compound & space group & functional & cell volume V [Å³] & number of atoms in the cell \\
\hline
LTB & Imm2 & r2SCAN meta-GGA & 264.9 & 26 \\